Calculated properties

ilmenite-type MgTiO3, electrons
functional: PBEsol on HSE06 bands
remark: At their thermal speed the carriers would travel less than 0.5 nm between collisions, so transport in bands, which the calculation assumes, doesn't hold
drift mobility at 300 K: 2.0 cm²/(V s)
weighted mobility at 300 K: 140 cm²/(V s)
diffusion coefficient at 300 K: 0.052 cm²/s
momentum relaxation time at 300 K: 5.2 fs
acoustic branches share of resistance to nearest 5 percent: 10
conductivity mass at 300 K: 4.6 m_e